Calculated properties

When Ti3C2 MXene (P63/mmc) is calculated with r2SCAN meta-GGA, the volume of the unit cell is 123.3 Å³ and the number of atoms in the cell is 10.
We ran r2SCAN meta-GGA on LaZnSi (I-4m2) and found that its volume of the unit cell is 268.6 Å³ and its number of atoms in the cell is 12.
We ran PET-OMat-S (machine-learned potential) on Ag3AlGa2Se6 (P31m) and found that its volume of the unit cell (Z = 1) is 270.0 Å³ and its volume per atom is 22.50 Å³.
When Cd(ClO4)2 (Pa-3) is calculated with HSE06 hybrid DFT, the volume of the unit cell (Z = 4) is 624.4 Å³ and the volume per atom is 14.19 Å³.
We ran r2SCAN meta-GGA on MgMnO3 (R3c) and found that its volume of the unit cell (hexagonal axes) is 282.0 Å³ and its number of formula units Z is 6.
When Ba3HfTi2O9 (Amm2) is calculated with MACE-MPA-0+D3(BJ) (machine-learned potential), the volume of the unit cell is 411.8 Å³ and the number of atoms in the cell is 30.
When Ba2Ga3GeH3 (P3m1) is calculated with r2SCAN meta-GGA, the volume of the unit cell is 174.0 Å³, the number of atoms in the cell is 9 and the volume per atom is 19.33 Å³.
We ran r²SCAN+rVV10 on BaCaCdSb2 (Cmc21) and found that its volume of the unit cell (Z = 4) is 656.6 Å³.